Simulation summary

PET-OMat-S+D3(BJ) (machine-learned potential) run on Hg5S2SeTe2 (I-4m2, no. 119) finished: cell volume (20 atoms) = 603.6 Å³
r²SCAN run on thallium scandium fluoride Tl3ScF6 (R-3, no. 148) finished: cell volume (hexagonal axes) = 567.3 Å³, number of atoms in the cell = 30
r²SCAN+rVV10 run on K2(HTeO3)2·H2O (P21, no. 4) finished: cell volume (30 atoms) = 420.0 Å³, volume per atom = 14.00 Å³
mBEEF run on mercury aluminum selenide HgAl2Se4 (P-42m, no. 111) finished: cell volume = 184.5 Å³, number of atoms in the cell = 7, volume per atom = 26.35 Å³
r²SCAN run on europium rhenium oxide EuReO4 (Cmcm, no. 63) finished: cell volume (Z = 4) = 320.6 Å³
r²SCAN run on intermetallic Mg2PdAl (P63/mmc, no. 194) finished: cell volume (8 atoms) = 144.1 Å³, volume per atom = 18.01 Å³
r²SCAN run on rubidium lanthanum niobium oxide RbLa2NbO6 (C2/m, no. 12) finished: cell volume = 648.0 Å³, number of formula units Z = 4, volume per atom = 16.20 Å³
LDA run on indium gallium selenide InGaSe2 (P4/ncc, no. 130) (remark: doubtful) finished: cell volume = 388.4 Å³, number of formula units Z = 4, volume per atom = 24.27 Å³
HSE run on rock-salt GaN (Fm-3m, no. 225) finished: cell volume = 74.57 Å³, number of formula units Z = 4
rev-vdW-DF2 run on intermetallic MgIrRhAl (F-43m, no. 216) finished: cell volume = 223.8 Å³, number of atoms in the cell = 16, volume per atom = 13.98 Å³
r²SCAN+rVV10 run on Si2CO2 (P1) finished: cell volume = 942.2 Å³, number of atoms in the cell = 70
PET-MAD-S 1.6 (machine-learned potential) run on Si2TeS3 (C2, no. 5) finished: cell volume = 306.4 Å³, number of formula units Z = 2